crystal	symmetry	system	functional	result	experiment
O2Tl3Y2	P4/nmm, No. 129	-	r²SCAN+rVV10	mass per unit volume 9.22 g/cc; energy relative to competing phases 20 meV/atom; cohesive energy (E_coh) 5.04 eV/atom; electronic DOS g(EF) 0.28 per eV per atom	-
Al2MgS4	R-3m, No. 166	-	r²SCAN+rVV10	mass per unit volume 2.39 g/cc; energy relative to competing phases 37 meV/atom; cohesive energy (E_coh) 4.46 eV/atom	-
Hf3N12Sc2Ti7	P4/mmm, No. 123	-	DFT (r2SCAN)	mass per unit volume 7.53 g/cc; energy relative to competing phases 49 meV/atom; cohesive energy (E_coh) 6.84 eV/atom; electronic DOS g(EF) 0.38 per eV per atom	-
MnPtAl	P63/mmc	-	DFT (r2SCAN)	mass per unit volume 10.30 g/cc; energy relative to competing phases -19 meV/atom; cohesive energy (E_coh) 5.00 eV/atom; electronic DOS g(EF) 0.31 per eV per atom	-
Bi2I5Li11	R3m, No. 160	-	r²SCAN+rVV10	mass per unit volume 3.73 g/cc; energy relative to competing phases 39 meV/atom; cohesive energy (E_coh) 2.67 eV/atom	-
Bi7Fe3Ni2O18	P3, No. 143	-	r²SCAN+U	mass per unit volume 8.71 g/cc; energy relative to competing phases 48 meV/atom	-
Al3CoLi6	Pmm2, No. 25	-	DFT-PBE	mass per unit volume 1.90 g/cc; energy relative to competing phases 42 meV/atom; cohesive energy (E_coh) 2.68 eV/atom; electronic DOS g(EF) 0.40 per eV per atom	-
F3LiZn	Pm-3m, No. 221	-	DFT-PBEsol	mass per unit volume 3.440 g/cc; mean nearest-neighbour distance 2.148 Å; cell parameter a 3.967 Å; ⟨d⟩ from the Li site to its 12 NNs 2.805 Å	-
GdMg7	Fm-3m, No. 225	-	DFT (r2SCAN)	mass per unit volume 2.77 g/cc; energy relative to competing phases 59 meV/atom; cohesive energy (E_coh) 1.99 eV/atom; electronic DOS g(EF) 0.32 per eV per atom	-
Hg2Th	P63/mmc, No. 194	-	DFT (r2SCAN)	mass per unit volume 13.55 g/cc; energy relative to competing phases -57 meV/atom; cohesive energy (E_coh) 2.65 eV/atom; electronic DOS g(EF) 0.26 per eV per atom	-
tetragonal O3PbTi	P4mm, No. 99	-	r²SCAN+rVV10	mass per unit volume 7.96 g/cc; energy relative to competing phases -40 meV/atom; cohesive energy (E_coh) 5.91 eV/atom	density 7.82 g/cm³ (macedonite, tetragonal, natural mineral)
Co4AlB4	Immm	-	DFT (r2SCAN)	mass per unit volume 6.74 g/cc; energy relative to competing phases 58 meV/atom; cohesive energy (E_coh) 5.50 eV/atom; electronic DOS g(EF) 0.35 per eV per atom	-
K2MnO2	I4/mmm	-	r²SCAN+U	mass per unit volume 2.70 g/cc	-
Al6La2Sm	P6/mmm, No. 191	-	DFT (r2SCAN)	mass per unit volume 4.38 g/cc; electronic DOS g(EF) 0.529 per eV per atom	-
BaN2Si	Cmce, No. 64	-	DFT (r2SCAN)	mass per unit volume 5.27 g/cc; energy relative to competing phases -133 meV/atom; cohesive energy (E_coh) 5.44 eV/atom	-
Cs2Rh3Pb5	R-3m	-	DFT-PBE	mass per unit volume 8.29 g/cc; cohesive energy (E_coh) 3.46 eV/atom; electronic DOS g(EF) 0.64 per eV per atom	-
Cs2IrO8Re	I-42m, No. 121	spin polarization neglected	DFT (r2SCAN)	mass per unit volume 4.83 g/cc; cohesive energy (E_coh) 4.64 eV/atom	-
Be2MgO3	Cmc21, No. 36	-	DFT (r2SCAN)	mass per unit volume 3.06 g/cc; energy relative to competing phases 56 meV/atom; cohesive energy (E_coh) 5.89 eV/atom	-
LaCoO3	P-1	-	DFT (r2SCAN)	mass per unit volume 7.18 g/cc; cohesive energy (E_coh) 5.99 eV/atom	LaCoO3 (R-3c): density 7280 kg/m³ (298 K, theoretical density from lattice constants)
B2 PdZr	-	-	DFT (r2SCAN)	mass per unit volume 8.82 g/cc; cohesive energy (E_coh) 5.47 eV/atom; electronic DOS g(EF) 1.08 per eV per atom	-
chalcopyrite CuInTe2	-	-	DFT (r2SCAN)	mass per unit volume 5.94 g/cc; energy relative to competing phases -43 meV/atom; cohesive energy (E_coh) 3.07 eV/atom	density 6.1 g/cm³ (chalcopyrite), cohesive energy 2.78 eV per atom (heat of atomization)
BaI6KLa	P-31c, No. 163	-	DFT (r2SCAN)	mass per unit volume 3.88 g/cc; energy relative to competing phases 53 meV/atom; cohesive energy (E_coh) 3.42 eV/atom	-
Nb6RhPd	Pm-3	-	r²SCAN+rVV10	mass per unit volume 9.34 g/cc; energy relative to competing phases 13 meV/atom; cohesive energy (E_coh) 6.60 eV/atom; electronic DOS g(EF) 0.82 per eV per atom	-
Cr2MnSe4	C2/m, No. 12	-	DFT (r2SCAN)	mass per unit volume 5.50 g/cc; energy relative to competing phases 27 meV/atom; cohesive energy (E_coh) 3.77 eV/atom	-
I6SrTh2	C2/m, No. 12	-	r²SCAN+rVV10	mass per unit volume 6.08 g/cc; energy relative to competing phases 41 meV/atom; cohesive energy (E_coh) 3.98 eV/atom	-
LiO5SiTa	Cc, No. 9	-	DFT (r2SCAN)	mass per unit volume 5.13 g/cc; energy relative to competing phases 11 meV/atom; cohesive energy (E_coh) 6.53 eV/atom	-
LiFeO3	R3c	-	r²SCAN+U	mass per unit volume 4.19 g/cc; energy relative to competing phases 237 meV/atom	-
NbMoSi4	Cmmm	-	DFT-PBEsol	mass per unit volume 6.016 g/cc; mean nearest-neighbour distance 2.640 Å; cell parameter a 4.561 Å; lattice parameter b 7.993 Å; unit-cell parameter c 4.561 Å; ⟨d⟩ from the Nb site to its 10 NNs 2.645 Å	-
K2BaPt3P3	P-6m2	-	DFT (r2SCAN)	mass per unit volume 6.86 g/cc; energy relative to competing phases 140 meV/atom; cohesive energy (E_coh) 4.23 eV/atom; electronic DOS g(EF) 0.75 per eV per atom	-
I3La	P-62m, No. 189	-	DFT (r2SCAN)	mass per unit volume 3.41 g/cc; energy relative to competing phases 23 meV/atom; cohesive energy (E_coh) 3.68 eV/atom	I3La (Cmcm): density 5.63 g/cm³, cohesive energy 3.67 eV per atom (heats of formation)
Ag3I4Li	P-43m, No. 215	-	r²SCAN+rVV10	mass per unit volume 5.14 g/cc; energy relative to competing phases 20 meV/atom; cohesive energy (E_coh) 2.64 eV/atom	-
BaBeSe2	C2/c, No. 15	-	DFT-PBE	mass per unit volume 4.87 g/cc; energy relative to competing phases 66 meV/atom; cohesive energy (E_coh) 4.09 eV/atom	-